- triclinic RuMo$_2$Se$_4$ [P1]: r2SCAN shifted to the HSE06 gap calculated excess of the optical onset over the energy gap 0.01 eV, direct absorption onset at α = 10 μm⁻¹ 1.39 eV, absorption coefficient at 589 nm from direct transitions 25 per μm, limiting efficiency of a 0.5-micrometre-thick solar cell based on the direct absorption spectrum 32.4 %
- orthorhombic PaI$_5$Br [Imm2]: r2SCAN+rVV10 Pa spin moment magnitude (with SOC) 0.00 μB, net spin moment with SOC 0.00 μB per formula unit
- ZrNi2Zn [P63/mmc]: DFT (r2SCAN) size of the Ni NMR quadrupolar coupling C$_Q$ 14.1 MHz, highest nuclear quadrupole resonance frequency of nickel 7.07 MHz, Zn-site V$_{zz}$ 6.97 ×10²¹ V/m², EFG asymmetry parameter η at the Zn site 0.00, size of the Zn NMR quadrupolar coupling C$_Q$ 20.6 MHz, highest nuclear quadrupole resonance frequency of zinc 6.17 MHz
- Zn2Ga2O5 [R3m], at 300 K: DFT (r2SCAN) a-axis lattice thermal conductivity of a single 100 nm grain 8.3 W m⁻¹ K⁻¹, phonon thermal conductivity in the b direction inside one 100 nm grain 8.3 W m⁻¹ K⁻¹, κ$_L$ ∥ c (within one 100 nm grain) 4.2 W m⁻¹ K⁻¹
- InGaAs$_2$(100) [zincblende (110)]/SrP(10$\bar{1}$0): r2SCAN+rVV10 ideal work of separation 1.03 J/m2, shortest distance across the interface 2.42 Å, interfacial dipole shift 1.81 eV
- orthorhombic La$_2$WO$_6$ [Pmn2$_1$], O$_\text{i}$ defect: r2SCAN with HSE06 band edges (remark: further charges may be stable) number of unpaired electrons (q = +3) 1, number of unpaired electrons (q = +1) 1, number of unpaired electrons (q = 0) 0.00, number of unpaired electrons (q = -1) 1, number of unpaired electrons (q = -2) 0.00
- Pnma LaAsTe(001) on Cmce Ba5Sb4(001): r2SCAN+rVV10 ideal work of separation 0.98 J/m2, shortest distance across the interface 3.17 Å, interfacial dipole shift 1.46 eV
- PbSi2Ge2 [Cm]: PET-MAD-S 1.6 (machine-learned potential) formation energy per atom 0.2 eV/atom
- orthorhombic ordered Sr$_{0.5}$Ca$_{0.5}$Ga$_2$O$_4$ [Imm2]: DFT (r2SCAN) elastic stiffness C44 40.3 GPa, elastic stiffness C55 36.9 GPa, elastic stiffness C66 36.6 GPa
- NaS2 [I-42d], Na vacancy, site 8d at 0.27 0.25 0.12: r2SCAN with HSE06 band edges (remark: further charges may be stable) (0/-1) charge transition level above the VBM 1.09 eV, (0/-1) charge transition level below the CBM 2.00 eV
- NaInW2O8 [P-3m1]: PET-OMat-S (machine-learned potential) lowest Γ-point phonon frequency excluding acoustic modes (imaginary reported as negative) 16.70 cm-1
- Sc3NiB7 [Cmcm]: DFT (r2SCAN) mean imaginary part of the interband dielectric function from 800 to 2500 nm 33
- monoclinic MgRh$_6$Pt [C2/m], at 5 GPa: DFT-PBEsol density of electronic states g(E) within roughly 0.2 eV on either side of the Fermi level 1.135 states/eV per atom
- Ba4HfO6 [R-3c]: DFT (r2SCAN) n-type DOS effective mass 3.3 m0, N$_c$ at 300 K 1.5e+20 per cm³, energy separation between the two lowest conduction bands 0.28 eV, hole effective mass m$_h$* 1.5 m0, density-of-states mass m$_d$* for holes 1.6 m0, effective DOS N$_v$ (T = 300 K) 5.1e+19 per cm³
- chalcopyrite Ga$_{0.5}$Al$_{0.5}$As, O$_\text{As}$ defect, at the defect's most favorable μ limit: r2SCAN with HSE06 band edges formation energy at the VBM for charge state +1 1.89 eV, formation energy at the VBM for charge state 0 3.16 eV, formation energy at the VBM for charge state -1 4.10 eV, formation energy at the VBM for charge state -2 6.08 eV, formation energy at the VBM for charge state -3 8.35 eV
- tetragonal WMo$_2$ [P4/nmm]: DFT (r2SCAN) mass per unit volume 13.23 g/cc, average distance from each atom to its closest neighbor 2.731 Å, cell parameter a 3.156 Å, cell parameter along the c axis 9.474 Å, ⟨d⟩ from the W site to its 14 NNs 2.918 Å
- (001)-oriented monoclinic BaSm$_2$Mo$_4$O$_{16}$ surface [C2/c]: HSE06, as a correction to r2SCAN (remark: 4f levels left out) surface electron affinity χ calculated with HSE06 2.16 eV, surface IP (HSE06, most stable facet) 7.18 eV
- orthorhombic Ba$_2$CuF$_6$ [Cmce]: r2SCAN+U+rVV10 shear elastic modulus 27 GPa, tensile modulus 71 GPa
- monoclinic K$_5$AtO$_6$ [C2/m]: r2SCAN shifted to the HSE06 gap calculated excess of the optical onset over the energy gap 0.57 eV, direct absorption onset at α = 10 μm⁻¹ 3.61 eV, absorption coefficient at 589 nm from direct transitions 0.00 per μm, limiting efficiency of a 0.5-micrometre-thick solar cell based on the direct absorption spectrum 3.2 %
- Ca2V2O7 [C2/m]: HSE06, of the electrons alone, at long wavelengths n$_{max}$ − n$_{min}$ 0.057, RI 1.802
- rhombohedral CsK$_2$InCl$_6$ [R3]: DFT (LDA) lowest Γ-point phonon frequency excluding acoustic modes (imaginary reported as negative) 40.32 cm-1
- tetragonal La$_5$Sb$_2$NSe [P4/mmm]: r2SCAN+rVV10 formation energy per atom -1.5 eV/atom
- rhombohedral Ag$_6$InBr$_{12}$ [R$\bar{3}$]: r2SCAN+rVV10 elastic stiffness C11 55.0 GPa, elastic stiffness C12 34.5 GPa, elastic stiffness C13 19.4 GPa, elastic stiffness C33 29.4 GPa, elastic stiffness C44 7.2 GPa, elastic stiffness C14 -2.1 GPa
- monoclinic CoNiTe$_4$ [P2$_1$/c]: PET-OMat-S (machine-learned potential) formation energy per atom -0.2 eV/atom
- orthorhombic NaTl$_2$SnBr$_5$ [Cmc2$_1$]: r2SCAN+rVV10 Tl 6s PDOS per atom integrated over occupied states 2.0, centre of gravity of the occupied Tl 6s states with respect to the top of the valence band -4.15 eV, Tl 6p PDOS per atom integrated over occupied states 0.8, Sn 5s PDOS per atom integrated over occupied states 2.0, centre of gravity of the occupied Sn 5s states with respect to the top of the valence band -5.31 eV, Sn 5p PDOS per atom integrated over occupied states 1.5
- tetragonal ZrSiTe [P4/nmm]: r2SCAN+rVV10 magnetic moment per atom 0.0 μ_B/atom
- orthorhombic NdBi$_3$O$_4$Cl$_4$ [Pmm2]: Boltzmann equation in r2SCAN+rVV10 (remark: relaxed again to a c axis 6% shorter than its try's) Wigner coherence term as a fraction of the total lattice thermal conductivity at 300 K (r2SCAN, Boltzmann transport) 8.06 %, mean fractional phonon linewidth ⟨Γ/ω⟩ at T = 300 K from r²SCAN 2.3 %
- orthorhombic Ni$_7$Ag [Fmm2]: EAM (force field) G$_{VRH}$ 57.91 GPa, E$_{Hill}$ 152.2 GPa, Voigt-Reuss-Hill Poisson ratio ν$_{VRH}$ 0.314, longitudinal wave speed c$_L$ in a polycrystal 4.870 km s⁻¹, polycrystalline transverse sound velocity 2.534 km s⁻¹, Θ$_D$ (elastic) 369.4 K
- rhombohedral In$_2$PbZrO$_6$ [R3]: QSGW calculated band gap 4.5 eV
- mullite-type LaMn$_2$O$_5$, at 600 kelvin: r2SCAN+U median mean free path of heat-carrying phonons 40 nm, median group velocity v$_g$ of the heat carriers 3.3 km s⁻¹, τ$_{median}$ of heat-conducting phonons 9.2 ps
- (10$\bar{1}$0)-oriented hexagonal Mg$_3$RhCu$_2$In$_3$ surface [P$\bar{6}$2m], film thickness 19.7 Å: HISS calculated band gap 0.0 eV
- trigonal NiPdV$_2$O$_8$ [P$\bar{3}$m1], at 300 kelvin: r2SCAN+U cubic-to-harmonic force ratio in percent at classical thermal displacements 15, four-phonon percentage of the total scattering rate of heat-carrying phonons 5, tunnelling contribution as a percentage of thermal conductivity 4